Q: What does r2SCAN+rVV10 with HSE06 band edges give for MgO2H2(0001)/Ga4GeO8(20-1)?
A: The valence offset (film less substrate) is 3.32 eV and the conduction offset (film less substrate) is 5.61 eV.

Q: What does DFT (r2SCAN) give for Na3Li2Co3N3 in P-62m?
A: The energy above hull is 0.0 meV/atom, the cohesive energy is 3.39 eV/atom and the density is 3.19 g/cm³.

Q: What does r2SCAN+U give for cobalt pyroarsenate in P-1?
A: The net magnetic moment is 0.00 μB/atom.

Task: estimate the DFT (r2SCAN) result for CuAl5Se8 in C2.
Answer: energy above hull 0.0 meV/atom, cohesive energy 3.94 eV/atom and density 4.12 g/cm³

Q: What does r2SCAN+rVV10 give for Cs2KCl3 in P-3m1?
A: The field gradient Vzz (Cs) is -4.18 ×10²¹ V/m², the field gradient's asymmetry (Cs) is 0.00, the quadrupole coupling size (Cs) is 0.347 MHz, the highest NQR line (Cs) is 0.074 MHz, the field gradient Vzz (K) is 1.02 ×10²¹ V/m² and the field gradient's asymmetry (K) is 0.00.

Q: What does hybrid DFT (HSE06) give for Mn7PdN2 in P4/mmm (remark: not the ground state; doubtful)?
A: The largest spin moment on one atom is 3.853 μB.

Q: What does HSE06+SOC give for electron carriers in Mg2Al2Te2Se3 in P-3m1?
A: The highest power factor over relaxation time (300 K) is 14 ×10¹⁰ W/(m K² s), the highest power factor over relaxation time (600 K) is 36 ×10¹⁰ W/(m K² s) and the highest power factor over relaxation time (900 K) is 63 ×10¹⁰ W/(m K² s).

Task: estimate the DFT (r2SCAN) result for La3Rh8Pt in R-3m.
Answer: density 10.9 g/cm³